DFT results

CoV2O6·2H2O (Pnma)
functional: r2SCAN+U
magnetic transition temperature from mean-field theory (MFT): 1.6 K
paramagnetic Curie temperature θ_p: -1.0 K

Ba2MnS3 (Pnma)
functional: DFT-r2SCAN
magnetic transition temperature from mean-field theory (MFT): 176 K
paramagnetic Curie temperature θ_p: -210 K
bandwidth of spin-wave excitations: 20 meV
measured: Curie-Weiss temperature -210 K (K2AgI3 type, Curie-Weiss fit above 300 K, magnetic susceptibility)

RbMnP (P4/nmm)
functional: DFT-r2SCAN
magnetic transition temperature from mean-field theory (MFT): 1180 K
paramagnetic Curie temperature θ_p: -2280 K
bandwidth of spin-wave excitations: 136 meV
magnon velocity (minimum): 13 km s⁻¹

Ba3TiP3 (Cmce)
functional: DFT-r2SCAN
magnetic transition temperature from mean-field theory (MFT): 287 K
paramagnetic Curie temperature θ_p: 287 K
bandwidth of spin-wave excitations: 400 meV